formula	method	remark	result
CuGaS2(110) [I-42d] on LaAlO3(110) [Pm-3m]	r²SCAN+rVV10 with HSE06 band edges	-	VBO (CuGaS2 relative to LaAlO3) 2.76 eV; CBO (CuGaS2 relative to LaAlO3) 0.08 eV
ZrS3(001) [P21/m] on InP(110) [F-43m]	r²SCAN+rVV10 with HSE06 band edges	-	VBO (ZrS3 relative to InP) -1.10 eV; CBO (ZrS3 relative to InP) -0.514 eV
Bi4Ge3O12(110) [I-43d] on Sr2GeSe4(100) [Ama2]	r²SCAN+rVV10 with HSE06 band edges	-	VBO (Bi4Ge3O12 relative to Sr2GeSe4) -0.99 eV
RbDyS2(10-14) [R-3m] on ZnSnSb2(110) [I-42d]	r²SCAN+rVV10 with HSE06 band edges	4f levels left out	VBO (RbDyS2 relative to ZnSnSb2) -1.89 eV; CBO (RbDyS2 relative to ZnSnSb2) 0.883 eV
CdP2(100) [Pna21] on CuGaSe2(103) [I-42d]	r²SCAN+rVV10 with HSE06 band edges	-	VBO (CdP2 relative to CuGaSe2) 0.0352 eV; CBO (CdP2 relative to CuGaSe2) 0.789 eV
ScNiBi(110) [F-43m] on AlSb(110) [F-43m]	r²SCAN+rVV10 with HSE06 band edges	-	VBO (ScNiBi relative to AlSb) 1.14 eV; CBO (ScNiBi relative to AlSb) -0.212 eV
GaSe(0001) [P63/mmc] on CdZnTe2(112) [P-4m2] [zincblende (110)]	r²SCAN+rVV10 with HSE06 band edges	-	VBO (GaSe relative to CdZnTe2) -0.00563 eV; CBO (GaSe relative to CdZnTe2) 0.259 eV
Fd-3m Si(110) on Pnma MoO3(100)	r²SCAN+rVV10 with HSE06 band edges	-	VBO (Si relative to MoO3) 2.33 eV; CBO (Si relative to MoO3) 0.24 eV